Calculated properties

Compound & Functional & Remark & Result \\
\hline
orthorhombic IrGe(101) deposited on cubic GeTe(111) & r2SCAN+rVV10 with HSE06 band edges & this method failed a lab check: a barrier's change between two metals on one substrate & electron injection barrier 0.08 eV; hole injection barrier 0.20 eV \\
cubic ThN(100) deposited on monoclinic Al$_2$O$_3$(100) & r2SCAN+rVV10 with HSE06 band edges & this method failed a lab check: a barrier's change between two metals on one substrate & electron injection barrier 0.96 eV; hole injection barrier 5.68 eV \\
cubic YIr$_2$(100) deposited on rhombohedral SnSb$_2$Te$_4$(0001) & r2SCAN+rVV10 with HSE06 band edges & this method failed a lab check: a barrier's change between two metals on one substrate & electron injection barrier 0.297 eV; hole injection barrier -0.0788 eV \\
Cu(111)–MoO$_3$(100) interface & r2SCAN+rVV10 with HSE06 band edges & - & electron injection barrier 0.41 eV \\